Calculated properties

PBEsol+DMFT gives PdPtFeTa (space group No. 119) (+1% biaxial strain in the (001) plane) a linear specific heat coefficient γ of 48.28 mJ/(mol K²).
r2SCAN, harmonic predicts that Ti2SrBa2O7 (space group No. 42) has a band-edge frequency ratio f_upper/f_lower of the first phononic bandgap calculated with r2SCAN (1 if no gap exists) of 1.02, a phonon zero-point energy computed with the r2SCAN functional of 55.2 meV/atom and a r²SCAN-calculated S_vib at 298 K of 280 J/(mol K).
DFT (r2SCAN) predicts that HoWO4Cl (space group C2/m) has a constant-volume heat capacity (Cv, 50 K) of 37.1 J/(mol K), a constant-volume heat capacity (Cv, 100 K) of 78.4 J/(mol K), a constant-volume heat capacity (Cv, 200 K) of 119.0 J/(mol K), a constant-volume heat capacity (Cv, 298 K) of 137.2 J/(mol K), a constant-volume heat capacity (Cv, 600 K) of 161.0 J/(mol K) and a constant-volume heat capacity (Cv, 1000 K) of 169.4 J/(mol K).
DFT (r2SCAN) gives Ni7Co2Sc3 (space group No. 166) an energy above the hull (EAH) of 41 meV/atom, an atomisation energy per atom of 4.85 eV atom⁻¹, a Fermi-level density of states of 0.81 per eV per atom, a bare Sommerfeld coefficient of 23.0 mJ/(mol K²) and a mass per unit volume of 7.08 g/cm3.
DFT (r2SCAN) gives Hg3Dy (space group No. 194) (remark: 4f levels left out) an energy above the hull (EAH) of 0.0 meV/atom, a Fermi-level density of states of 0.45 per eV per atom, a bare Sommerfeld coefficient of 4.24 mJ/(mol K²), a mass per unit volume of 13.7 g/cm3 and a formation energy with SOC of -0.452 eV atom⁻¹.
PET-OMAD-S (machine-learned potential) predicts that B2 LuZn (space group Pm-3m) has a mean linear thermal expansivity at room temperature of 13.87 ×10⁻⁶ K⁻¹, an overall Grueneisen parameter (T = 300 K) of 1.520, a Cp (300 K) of 49.70 J/(mol K) and a S_298.15 of 89.14 J/(mol K).
DFT (r2SCAN) predicts that LaY3Cu4 (space group P4/mmm) has an energy above the hull (EAH) of 41 meV/atom, an atomisation energy per atom of 4.17 eV atom⁻¹, a Fermi-level density of states of 0.59 per eV per atom, a bare Sommerfeld coefficient of 11.20 mJ/(mol K²) and a mass per unit volume of 6.33 g/cm3.
DFT (r2SCAN) predicts that Y10Al4Ge11 (space group C2/m) has an energy above the hull (EAH) of 10 meV/atom, an atomisation energy per atom of 4.75 eV atom⁻¹, a Fermi-level density of states of 0.44 per eV per atom, a bare Sommerfeld coefficient of 26.0 mJ/(mol K²) and a mass per unit volume of 5.57 g/cm3.
DFT (r2SCAN) gives Mg8Rh4B (space group Fd-3m) a S_vib(50 K) of 32 J/(mol K), a S_vib(100 K) of 118 J/(mol K), a S_vib(200 K) of 273 J/(mol K), a S_vib(298 K) of 385 J/(mol K), a S_vib(600 K) of 598 J/(mol K) and a S_vib(1000 K) of 760 J/(mol K).
DFT (r2SCAN) predicts that ordered RhSn0.5Si0.5 (space group No. 59) has an energy above the hull (EAH) of 0.0 meV/atom, an atomisation energy per atom of 5.40 eV atom⁻¹, a Fermi-level density of states of 0.29 per eV per atom, a bare Sommerfeld coefficient of 1.34 mJ/(mol K²), a mass per unit volume of 8.90 g/cm3 and a formation energy with SOC of -0.697 eV atom⁻¹.
r2SCAN+rVV10 predicts that glassy Ge42Sb27Te31 (remark: a learned potential made the glass) has a S_vib(300 K) of 5.32 k_B per atom and a zero-point energy of 22.4 meV/atom.
r2SCAN, quasi-harmonic to first order, at constant pressure, with the electrons' part, if any predicts that manganese monoselenide (MnSe) (space group No. 194) has a heat capacity at constant pressure at room temperature (r2SCAN) of 49.4 J/(mol K). In experiments on MnSe (α (B1), Fm-3m), the heat capacity is 51.04 J/(mol K) (298 K).
DFT (r2SCAN) predicts that ZnBaB2O5 (space group No. 5) has a constant-volume heat capacity (Cv, 50 K) of 35.1 J/(mol K), a constant-volume heat capacity (Cv, 100 K) of 72.9 J/(mol K), a constant-volume heat capacity (Cv, 200 K) of 117.9 J/(mol K), a constant-volume heat capacity (Cv, 298 K) of 145.8 J/(mol K), a constant-volume heat capacity (Cv, 600 K) of 189.9 J/(mol K) and a constant-volume heat capacity (Cv, 1000 K) of 209.7 J/(mol K).
PBEsol+DMFT predicts that NiPtGe (space group No. 129) has a linear specific heat coefficient γ of 0.936 mJ/(mol K²).
r2SCAN+rVV10 predicts that BaYAgTe3 (space group Cmcm) has a S_vib(50 K) of 54.0 J/(mol K), a S_vib(100 K) of 127.8 J/(mol K), a S_vib(200 K) of 222.0 J/(mol K), a S_vib(298 K) of 280.2 J/(mol K), a S_vib(600 K) of 383.4 J/(mol K) and a S_vib(1000 K) of 459.6 J/(mol K).
PBEsol+DMFT predicts that MgMoZr2 (space group No. 123) has a linear specific heat coefficient γ of 8.884 mJ/(mol K²).